Simulation summary

According to r²SCAN, Ni3Mn2La in P6/mmm, No. 191 has a cell volume V (6 atoms) of 93.78 Å³.

At the r²SCAN level, ordered Na0.5Li1.5BeF4 in Pmma, No. 51 shows a cell volume V (28 atoms) of 277.5 Å³ and a volume per atom of 9.910 Å³.

According to r²SCAN, CuLaCaSi2 in Cmcm, No. 63 has a cell volume V of 449.8 Å³ and a number of atoms in the cell of 20.

At the r2SCAN+rVV10 level, Bi2Au3K3 in P-3m1, No. 164 shows a cell volume V of 305.9 Å³, a number of formula units Z of 1 and a volume per atom of 38.24 Å³.

According to r²SCAN, Ca2AuZn7 in P-4m2 has a cell volume V (Z = 1) of 187.7 Å³.

At the r2SCAN+rVV10 level, anti-K2NiF4-type Bi2Ba4O shows a cell volume V of 516.0 Å³ and a number of atoms in the cell of 14.

At the r²SCAN level, Zr21Sc15B4C36 in P4mm, No. 99 shows a cell volume V (Z = 1) of 972.0 Å³.

According to r2SCAN+rVV10, ZrCs4Te4 in P42/nmc, No. 137 has a cell volume V (Z = 2) of 914.9 Å³ and a volume per atom of 50.83 Å³.